Compound & Symmetry & Method & Frohlich mass (hole) [m_e] & Frohlich mass (electron) [m_e] \\
\hline
Mg3HgS4 & Pmn21 & r2SCAN & 1.6 & 0.30 \\